r²SCAN with spin–orbit coupling gives K3CrP2O8 (space group #12) a magnetic anisotropy constant of 0.033 MJ/m³ and a magnetic anisotropy energy of 0.038 meV per magnetic atom.
r²SCAN with spin–orbit coupling predicts that Mn (space group #12) has a magnetic anisotropy constant of 0.52 MJ/m³ and a magnetic anisotropy energy of 0.047 meV per magnetic atom.
r²SCAN with spin–orbit coupling predicts that SnMnNiTe3 (space group #63) has a magnetic anisotropy constant of 0.73 MJ/m³, a magnetic anisotropy energy of 0.67 meV per magnetic atom, a magnetic anisotropy field of 6.2 T, a magnetic hardness parameter of 3.22, a bound on the energy product of 18 kJ/m³ and a spin magnetisation of 0.30 T.
r²SCAN with spin–orbit coupling predicts that pyr-FeF3 has a magnetic anisotropy constant of 0.096 MJ/m³ and a magnetic anisotropy energy of 0.042 meV per magnetic atom.